r2SCAN+rVV10 shifted to the HSE06 gap gives monoclinic silicon monoarsenide a principal refractive index at 589 nm (axis inclined 35° to c) of 3.53, a refractive index at 589 nm in a direction 52° from the a axis of 3.59 and a b-axis refractive index at 589 nm of 3.67.
r2SCAN+U shifted to the HSE06 gap predicts that Ag2VF6 (space group P42/mnm) has an ordinary-ray index of refraction at a wavelength of 589 nm of 1.78 and a refractive index along the c axis at 589 nm of 1.72.